* Ba2LaTaO6 (space group R-3): r2SCAN unit cell volume (hexagonal axes) 485.9 Å³, number of atoms in the cell 30, volume per atom 16.20 Å³
* Cr2Ti4W2Ta (space group #12): MACE-MPA-0 (machine-learned potential) unit cell volume 278.7 Å³, number of formula units Z 2
* CoSr2O2Cl2 (space group #139): SevenNet-l3i5 (machine-learned potential) unit cell volume 258.0 Å³, number of atoms in the cell 14
* AlMg2 (space group #12): r2SCAN unit-cell volume (12 atoms) 243.5 Å³, volume per atom 20.29 Å³
* PbGeCO (space group P3m1): PBE+D3(BJ) cell volume 64.27 Å³, number of atoms in the cell 4
* Ca2Pt2Ge (space group Fdd2): r2SCAN conventional cell volume (Z = 8) 854.6 Å³, volume per atom 21.36 Å³
* HfCdO3 (space group #148): r2SCAN+D3(BJ) cell volume V (hexagonal axes) 390.5 Å³, number of formula units Z 6
* SnSi7C8 (space group #156): PET-OMAD-S (machine-learned potential) unit cell volume (16 atoms) 176.1 Å³, volume per atom 11.00 Å³
* V2S3O12 (space group #148): r2SCAN+U unit cell volume (hexagonal axes, 102 atoms) 1321 Å³
* Pt2Ti2GeSi (space group #115): SevenNet-l3i5 (machine-learned potential) conventional cell volume 105.0 Å³, number of formula units Z 1
* PbMg2SiSb4 (space group #82): HSE06 volume of the unit cell 528.6 Å³, number of formula units Z 2
* PdNi2Sn4 (space group R-3m): MACE-MPA-0 (machine-learned potential) unit cell volume (hexagonal axes, 21 atoms) 416.6 Å³